Simulation summary

ScRu2 (P63/mmc) by DFT (r2SCAN) => mean atomic volume 16 Å³ per atom
alpha-AgGaO2 (R-3m), (01-12) surface, ending in O over AgGa, from the bulk band edges by hybrid DFT (HSE06) => surface ionization potential 6.3 eV
Rb2VBr6 (Immm, No. 71) by hybrid DFT (HSE06) => largest sphere-integrated V moment magnitude 1.03 μB
AgZn2F5 (Cmcm), holes by r2SCAN with spin–orbit coupling => Seebeck coefficient S at room temperature and doping concentration 1e+18 cm⁻³ 774 μV/K, Seebeck coefficient S at room temperature and doping concentration 1e+19 cm⁻³ 575 μV/K, Seebeck coefficient S at room temperature and doping concentration 1e+20 cm⁻³ 377 μV/K, Seebeck coefficient S at room temperature and doping concentration 1e+21 cm⁻³ 177 μV/K
CsK2CaBr5 (Immm, No. 71) by hybrid DFT (HSE06) => calculated direct band gap 5.26 eV, calculated fundamental gap including spin–orbit effects 5.17 eV
CaLaFeCrO6 (Pc) by r2SCAN+U (remark: without LO-TO splitting) => top zone-centre optical mode 729 cm⁻¹
Zr6RhZn5 (Immm, No. 71) by DFT (r2SCAN) => average Zr Bader charge 1.21 e, average Rh Bader charge -1.97 e, average Zn Bader charge -1.06 e
GaPSeS3 (P1) by DFT (r2SCAN) => maximum Pockels coefficient r_max 5.89 pm/V, max. electro-optic FOM (n³r) 78.7 pm/V, highest n³r normalized by the relative permittivity in the field direction 9.57 pm/V